DFT results

Sr0.5Pb0.5SnO3–BaZr0.5Sn0.5O3 heterointerface on a (001) Sr0.5Pb0.5SnO3 substrate; a dielectric-dependent hybrid with spin–orbit coupling (remark: this method failed a lab check: barrier for electrons); electron barrier from the first layer into the second 2.566 eV
GaAs0.75P0.25/AlAs0.9375P0.0625 on GaAs(001); HSE06 with spin–orbit coupling; electron barrier from the first layer into the second -0.063 eV; hole barrier from the first layer into the second 0.543 eV; calculated first layer's gap 1.506 eV; calculated second layer's gap 1.987 eV
In0.25Al0.75P0.4375Sb0.5625–Zn0.3125Cd0.6875S0.4375Se0.5625 heterointerface on a (110) In0.625Ga0.375As substrate; HSE06 with spin–orbit coupling (remark: this method failed a lab check: barrier for electrons); electron barrier from the first layer into the second -0.862 eV
Ba0.5Pb0.5Hf0.75Ti0.25O3–LaScO3 heterointerface on a (001) LaScO3 substrate; a dielectric-dependent hybrid with spin–orbit coupling (remark: this method failed a lab check: barrier for electrons); electron barrier from the first layer into the second 1.848 eV
Cd0.5625Mg0.4375Se0.75Te0.25–CdSe heterointerface on a (110) CdSe0.8125Te0.1875 substrate; HSE06 with spin–orbit coupling; electron barrier from the first layer into the second -0.582 eV; hole barrier from the first layer into the second 0.019 eV; calculated first layer's gap 1.869 eV; calculated second layer's gap 1.306 eV
In0.3125Ga0.6875Sb/AlSb on InAs(001); HSE06 with spin–orbit coupling; electron barrier from the first layer into the second 0.507 eV; hole barrier from the first layer into the second 0.551 eV; calculated first layer's gap 0.362 eV; calculated second layer's gap 1.419 eV
InAlP (In content 75%)–InGaAs (In content 56.25%) heterointerface on a (001) InP substrate; HSE06 with spin–orbit coupling; electron barrier from the first layer into the second -0.656 eV; hole barrier from the first layer into the second -0.502 eV; calculated first layer's gap 1.76 eV; calculated second layer's gap 0.601 eV
Zn0.9375Cd0.0625S0.1875Se0.8125–HgMgS (Hg content 12.5%) heterointerface on a (001) GaAs substrate; HSE06 with spin–orbit coupling; electron barrier from the first layer into the second -0.005 eV; hole barrier from the first layer into the second 1.077 eV; calculated first layer's gap 2.344 eV; calculated second layer's gap 3.415 eV
InGaP (In content 93.75%)–InAsP (P content 81.25%) heterointerface on a (110) In0.9375Ga0.0625P substrate; HSE06 with spin–orbit coupling; electron barrier from the first layer into the second -0.0521 eV; hole barrier from the first layer into the second -0.167 eV; calculated first layer's gap 1.41 eV; calculated second layer's gap 1.19 eV
ZnSe–ZnSTe (Te content 37.5%) heterointerface on a (001) ZnSe substrate; HSE06 with spin–orbit coupling; electron barrier from the first layer into the second 0.138 eV; hole barrier from the first layer into the second -0.431 eV; calculated first layer's gap 2.323 eV; calculated second layer's gap 2.031 eV
In0.5Al0.4375Ga0.0625P–AlAs heterointerface on a (001) GaAs substrate; HSE06 with spin–orbit coupling; electron barrier from the first layer into the second -0.0435 eV; hole barrier from the first layer into the second -0.182 eV; calculated first layer's gap 2.20 eV; calculated second layer's gap 1.97 eV
GaAs/In0.1875Al0.375Ga0.4375As on GaAs(001); HSE06 with spin–orbit coupling; electron barrier from the first layer into the second 0.160 eV; hole barrier from the first layer into the second 0.136 eV; calculated first layer's gap 1.30 eV; calculated second layer's gap 1.60 eV
InAlAs (In content 12.5%)–AlAsSb (Sb content 87.5%) heterointerface on a (001) InP substrate; HSE06 with spin–orbit coupling; electron barrier from the first layer into the second 0.215 eV; hole barrier from the first layer into the second -0.718 eV; calculated first layer's gap 1.679 eV; calculated second layer's gap 1.176 eV
AlAsSb (Sb content 6.25%)–AlAsSb (Sb content 37.5%) heterointerface on a (001) AlAs0.8125Sb0.1875 substrate; HSE06 with spin–orbit coupling; electron barrier from the first layer into the second 0.105 eV; hole barrier from the first layer into the second -0.430 eV; calculated first layer's gap 1.77 eV; calculated second layer's gap 1.44 eV
InP–In0.5625Al0.4375As0.625P0.375 heterointerface on a (001) InP substrate; HSE06 with spin–orbit coupling; electron barrier from the first layer into the second 0.296 eV; hole barrier from the first layer into the second -0.109 eV; calculated first layer's gap 1.384 eV; calculated second layer's gap 1.572 eV
GaSb–In0.625Al0.375As0.5Sb0.5 heterointerface on a (001) InAs substrate; HSE06 with spin–orbit coupling; electron barrier from the first layer into the second -0.225 eV; hole barrier from the first layer into the second 0.402 eV; calculated first layer's gap 0.610 eV; calculated second layer's gap 0.787 eV
GaSb–Cd0.0625Mg0.9375S0.5Te0.5 heterointerface on a (110) GaSb substrate; HSE06 with spin–orbit coupling (remark: this method failed a lab check: barrier for electrons); electron barrier from the first layer into the second 0.377 eV
LaScO3–LaLuO3 heterointerface on a (001) BaSnO3 substrate; a dielectric-dependent hybrid with spin–orbit coupling (remark: this method failed a lab check: barrier for electrons); electron barrier from the first layer into the second 0.837 eV
BiLuO3/Ba0.5Sr0.5HfO3 on Ba0.5Sr0.5HfO3(001); a dielectric-dependent hybrid with spin–orbit coupling (remark: this method failed a lab check: barrier for electrons); electron barrier from the first layer into the second 1.249 eV
KNbO3–YSc0.5Lu0.5O3 heterointerface on a (001) LaScO3 substrate; a dielectric-dependent hybrid with spin–orbit coupling (remark: this method failed a lab check: barrier for electrons); electron barrier from the first layer into the second 3.74 eV
CdSe–Cd0.125Mg0.875Se0.6875Te0.3125 heterointerface on a (001) GaSb substrate; HSE06 with spin–orbit coupling; electron barrier from the first layer into the second 1.16 eV; hole barrier from the first layer into the second 0.0760 eV; calculated first layer's gap 1.39 eV; calculated second layer's gap 2.62 eV
AlAsSb (Sb content 75%)–In0.25Al0.75As0.4375Sb0.5625 heterointerface on a (001) InP substrate; HSE06 with spin–orbit coupling; electron barrier from the first layer into the second 0.0774 eV; hole barrier from the first layer into the second 0.0103 eV; calculated first layer's gap 1.26 eV; calculated second layer's gap 1.35 eV
GaAsSb (Sb content 93.75%)–AlSb heterointerface on a (001) GaSb substrate; HSE06 with spin–orbit coupling; electron barrier from the first layer into the second 0.520 eV; hole barrier from the first layer into the second 0.437 eV; calculated first layer's gap 0.500 eV; calculated second layer's gap 1.46 eV